First-principles data

crystal, space group, case, functional, lowest optical-branch frequency at the BZ center (negative for an imaginary mode) [1/cm]
monoclinic SrCaBi4O8, "Cm, #8", "(100) biaxial strain, ε = -1.2%", r²SCAN+D3(BJ), 35.19
orthorhombic La2OsFeSi4, "Amm2, #38", -, PET-OMat-S (machine-learned potential), 100.5
orthorhombic VIr, -, -, LDA, 126.0
tetragonal PdPtAgGa, "I4/mmm, #139", -, PBEsol, 82.55